Computed values

Electrons in the conduction band of monazite-type calcium selenate was studied in r2SCAN+SOC, where its peak τ-scaled power factor σS²/τ at 300 K equals 3.0 ×10¹⁰ W/(m K² s), its peak τ-scaled power factor σS²/τ at 600 K equals 8.2 ×10¹⁰ W/(m K² s) and its peak τ-scaled power factor σS²/τ at 900 K equals 14 ×10¹⁰ W/(m K² s).

Hole carriers in Sr$_{6}$Y$_{2}$Al$_{4}$O$_{15}$ (#5) was studied in r2SCAN+SOC (remark: The holes are so heavy that they may hop rather than move in bands, which the calculation assumes), where its peak τ-scaled power factor σS²/τ at 300 K equals 3.8 ×10¹⁰ W/(m K² s), its peak τ-scaled power factor σS²/τ at 600 K equals 4.9 ×10¹⁰ W/(m K² s) and its peak τ-scaled power factor σS²/τ at 900 K equals 5.2 ×10¹⁰ W/(m K² s).

Electrons in the conduction band of CdZn$_{4}$Te$_{4}$Se (#44) was studied in HSE06+SOC, where its maximum PF/τ at 600 K with a Seebeck coefficient of at least 100 μV/K in magnitude equals 3.7 ×10¹⁰ W/(m K² s) and its maximum PF/τ at 900 K with a Seebeck coefficient of at least 100 μV/K in magnitude equals 7.2 ×10¹⁰ W/(m K² s).

Hole carriers in Y$_{2}$Ti$_{2}$O$_{5}$Se$_{2}$ (#139) was studied in HSE06+SOC, where its maximum PF/τ at 600 K with a Seebeck coefficient of at least 100 μV/K in magnitude equals 7.8 ×10¹⁰ W/(m K² s).